Simulation summary

Compound, Space group, Method, Result
TlAgSe, "Pnma, No. 62", PBEsol, unit cell volume 280.6 Å³; number of formula units Z 4
AgTi2, "I4/mmm, No. 139", LAK, unit cell volume 108.5 Å³; number of atoms in the cell 6; volume per atom 18.08 Å³
BeRb2Cs2As2, "R-3m, No. 166", r2SCAN, "unit cell volume (hexagonal axes, 21 atoms) 865.0 Å³; volume per atom 41.19 Å³"
SnCdPAs, "R3m, No. 160", PBEsol, "unit cell volume (hexagonal axes, 12 atoms) 320.4 Å³; volume per atom 26.70 Å³"
chalcopyrite InLiTe2, -, PBE, unit cell volume 550.2 Å³; number of atoms in the cell 16; volume per atom 34.39 Å³
CrTi2CN2, "Immm, No. 71", PBEsol, unit cell volume 109.7 Å³; number of formula units Z 2; volume per atom 9.145 Å³
ZnNaKSe2, "C2/c, No. 15", r²SCAN+D3(BJ), unit cell volume (Z = 4) 540.2 Å³
ZnHg5Te6, P31m, PBEsol, unit cell volume (12 atoms) 399.6 Å³; volume per atom 33.30 Å³
AgNb, "P4/nmm, No. 129", HISS, unit cell volume (4 atoms) 70.77 Å³; volume per atom 17.69 Å³
Ru3Ir2Co7, P3m1, PET-OMat-S (machine-learned potential), unit cell volume (12 atoms) 148.8 Å³; volume per atom 12.40 Å³
MnBaTeO6, "P312, No. 149", r²SCAN+U+rVV10, unit cell volume (Z = 1) 130.4 Å³; volume per atom 14.49 Å³
Sm2SiO4Te, P21/c, r2SCAN, unit cell volume (32 atoms) 536.0 Å³
CuPt6Sb, "I4/mmm, No. 139", MACE-MPA-0 (machine-learned potential), unit cell volume 252.7 Å³; number of formula units Z 2
Ti2CoP, Amm2, vdW-DF-cx, unit cell volume 107.9 Å³; number of atoms in the cell 8; volume per atom 13.49 Å³
Rh6HfSi3P, "P-6m2, No. 187", r2SCAN, unit cell volume 153.3 Å³; number of formula units Z 1; volume per atom 13.94 Å³
SnHfO4, "Cmmm, No. 65", LDA, unit cell volume 144.7 Å³; number of atoms in the cell 12; volume per atom 12.06 Å³
ScYLi2S4, "P2/m, No. 10", r2SCAN, unit cell volume (Z = 1) 153.5 Å³
AlAgCo, "I4mm, No. 107", PBE, unit cell volume (6 atoms) 83.95 Å³; volume per atom 13.99 Å³
Ni2YLa2B2N3, "I4/mmm, No. 139", PBEsol, unit cell volume (20 atoms) 260.4 Å³
SiO2, C2, PET-OMat-S+D3(BJ) (machine-learned potential), unit cell volume (24 atoms) 412.3 Å³
Ga2PAs, "F-43m, No. 216", PBEsol, unit cell volume 1366 Å³; number of formula units Z 16
MnTi6Ge, "Pmna, No. 53", r2SCAN, unit cell volume 258.7 Å³; number of formula units Z 2
NbMoN2, "P4/mmm, No. 123", PET-MAD-S 1.6 (machine-learned potential), unit cell volume (4 atoms) 41.98 Å³
MgSnO2, "P2_1/m, No. 11", SevenNet-l3i5+D3(BJ) (machine-learned potential), unit cell volume (Z = 2) 128.6 Å³